* TiZrCa$_{2}$Si$_{2}$O$_{10}$ (P-1): DFT-r2SCAN bulk modulus 126 GPa
* VMg$_{2}$N$_{3}$ (Cmc2$_{1}$), magnesium-on-vanadium antisite: DFT-HSE06 transition level above valence band (-2/-3) 2.18 eV, transition level below conduction band (-2/-3) 0.88 eV
* body-centered cubic Mo(100)/zircon-type ZrSiO$_{4}$(100), fit 2: r2SCAN+rVV10 with HSE06 band edges (remark: this method failed a lab check: a barrier's change between two metals on one substrate) electron barrier 1.61 eV, hole barrier 4.88 eV
* La$_{18.18}$Si$_{18.18}$O$_{63.64}$ glass (at.%), silicon-site boron, mean over sites: DFT-HSE06 (remark: this method failed its lab check; a learned potential made the glass) transition level above valence band (0/-1) 1.24 eV, transition level below conduction band (0/-1) 4.59 eV
* Ge$_{34}$Te$_{45}$Se$_{21}$ glass: r2SCAN+rVV10 (remark: a learned potential made the glass) harmonic heat capacity (500 K) 0.249 J/(g K), harmonic heat capacity (600 K) 0.250 J/(g K)
* SiO$_{2}$ (silica) (C2): Tersoff (force field) lowest optical phonon at the zone centre (negative if imaginary) 49.54 cm⁻¹
* OsCs$_{2}$Cl$_{2}$F$_{4}$ (Fmmm): r2SCAN+rVV10 energy above hull 9 meV/atom, cohesive energy 4.04 eV/atom, density 5.02 g/cm³, formation energy with spin-orbit coupling -2.235 eV/atom
* SrGaGeH (P3m1): HSE06 + spin-orbit coupling undoped conductivity over relaxation time (a, 600 K) 0.00085 ×10¹⁸ per Ω m s, undoped conductivity over relaxation time (a, 900 K) 0.037 ×10¹⁸ per Ω m s, undoped conductivity over relaxation time (c, 600 K) 0.00020 ×10¹⁸ per Ω m s, undoped conductivity over relaxation time (c, 900 K) 0.0092 ×10¹⁸ per Ω m s
* (110) CuPt$_{2}$Co$_{2}$ surface (Imm2), 8.5 Å film: DFT-HSE06 (remark: doubtful: it includes the strain energy of another functional's geometry) surface energy 1.34 J/m2
* AlBaLiP$_{2}$ (C2/m): DFT-HSE06 theoretical band gap 1.45 eV
* BaB$_{2}$Se$_{4}$ (Cccm), barium self-interstitial: DFT-HSE06 (remark: further charges may be stable) transition level above valence band (+2/+1) 1.70 eV, transition level below conduction band (+2/+1) 0.84 eV
* Zr3FeCo2N (Fd-3m): DFT-r2SCAN bulk modulus 166 GPa
* AlTa$_{0.5}$Nb$_{0.5}$O$_{4}$ (C2/m), substitutionally disordered alloy: DFT-r2SCAN mixing energy 0.3 meV/atom, interaction parameter 0.007 eV per shared site, density 5.37 g/cm³, volume above Vegard's law 0.0 %
* Pt$_{2}$LaCa (Amm2): DFT-r2SCAN mean Bader charge (Ca) 1.38 e, mean Bader charge (La) 1.53 e, mean Bader charge (Pt) -1.46 e
* Rh (rhodium), Mn as a dilute alloying solute: DFT-r2SCAN (remark: it replaces Rh) heat of solution from its element -0.84 eV, heat of solution at saturation 0.19 eV, change of volume 0.0 Å³ per solute atom, solute moment 3.7 μB
* Cs$_{2}$GeCl$_{6}$ (cesium hexachlorogermanate) (Fm-3m): r2SCAN and r2SCAN+rVV10 static permittivity 5.0
* AuAgTe$_{2}$ (Immm): r2SCAN+rVV10 field gradient Vzz (Ag) 7.55 ×10²¹ V/m², field gradient's asymmetry (Ag) 0.60, field gradient Vzz (Te) -24.2 ×10²¹ V/m², field gradient's asymmetry (Te) 0.02
* Si$_{60}$B$_{11}$N$_{21}$H$_{8}$ glass (at.%, mass density 2.279 g cm⁻³): r2SCAN+rVV10 (remark: a learned potential made the glass; the alloy has partly unmixed) pressure -1.2 GPa
* Ce$_{5}$Si$_{3}$ (P6$_{3}$/mcm): DFT-r2SCAN net moment 0.98 μB/atom
* V$_{2}$B$_{3}$ (Cmcm), +3% uniaxial strain along [100]: PET-OMat-S (machine-learned potential) lowest optical phonon at the zone centre (negative if imaginary) 179.0 cm⁻¹
* N$_{2}$H$_{8}$NaGaF$_{6}$ (Fm-3m), free carriers (electrons): HSE06 + spin-orbit coupling Seebeck coefficient at 600 K (doping 1e+18 per cm³) -504 μV/K, Seebeck coefficient at 600 K (doping 1e+19 per cm³) -308 μV/K, Seebeck coefficient at 600 K (doping 1e+20 per cm³) -132 μV/K
* Ni$_{2}$Ta$_{3}$Zr (Fmm2): DFT-r2SCAN absorption of a small sphere in water (400 to 700 nm) 14 μm²/μm³, absorption of a small sphere in water (700 to 1350 nm) 3.7 μm²/μm³
* hexagonal lithium phosphide (P6$_{3}$/mmc): r2SCAN + spin-orbit coupling (remark: The undoped crystal's own electrons and holes change the coefficient by 10 μV/K or more up to 10¹⁸ per cm³ at 900 K, and the second set's often at heavier doping and lower temperature too. Those values hang on the gap, and on giving electrons and holes the same relaxation time. r2SCAN usually makes a gap too narrow. HSE06 gives these bands a gap of 1.28 eV) undoped conductivity over relaxation time (a, 600 K) 0.00019 ×10¹⁸ per Ω m s, undoped conductivity over relaxation time (a, 900 K) 0.012 ×10¹⁸ per Ω m s, undoped conductivity over relaxation time (c, 600 K) 0.00021 ×10¹⁸ per Ω m s, undoped conductivity over relaxation time (c, 900 K) 0.013 ×10¹⁸ per Ω m s
* Sn$_{3}$CuHf$_{5}$ (P6$_{3}$/mcm): DFT-r2SCAN volume 20.4 Å³/atom
* In$_{2}$Sc$_{6}$N (Fm-3m): r2SCAN+rVV10 bulk modulus 83 GPa
* Zr0.75Lu0.25Ge2 (Cmcm), random alloy: DFT-r2SCAN volume 18.6 Å³/atom
* PdCuAu14 (P4/mmm): DFT-r2SCAN field gradient Vzz (Cu) -0.29 ×10²¹ V/m², field gradient's asymmetry (Cu) 0.00, quadrupole coupling size (Cu) 1.54 MHz, highest NQR line (Cu) 0.769 MHz
* ZnSrBaTe$_{3}$ (Pnma): r2SCAN+rVV10 mean Bader basin volume (Ba) 28.5 Å³, mean Bader basin volume (Sr) 21.0 Å³, mean Bader basin volume (Zn) 16.4 Å³, mean Bader basin volume (Te) 46.6 Å³
* InGaAsP (I212121): HISS theoretical band gap 1.71 eV
* Pt2RhTe6 (C2/m): r2SCAN+rVV10 states at the Fermi level per eV per atom of its element (Pt 5d) 0.092, states at the Fermi level per eV per atom of its element (Rh 4d) 0.23, states at the Fermi level per eV per atom of its element (Te 5s) 0.004, states at the Fermi level per eV per atom of its element (Te 5p) 0.44
* Zn3Cd5S8 (Pm): SevenNet-l3i5 (machine-learned potential) transverse speed of sound in a polycrystal 2.055 km/s, elastic Debye temperature 239.4 K
* Ga$_{3}$Ir$_{2}$Ni$_{3}$ (Cmmm): DFT-r2SCAN permittivity at 633 nm (ε1) -6.6, permittivity at 633 nm (ε2) 24